DFT results

## BaCuTeF (P4/nmm), (100) surface, ending in BaCuTeF over BaCuTeF
r2SCAN results
outward displacement of the outermost Ba atoms relative to the slab centre: -0.12 Å
outward displacement of the outermost Cu atoms relative to the slab centre: -0.70 Å
outward displacement of the outermost Te atoms relative to the slab centre: 0.24 Å
outward displacement of the outermost F atoms relative to the slab centre: 0.04 Å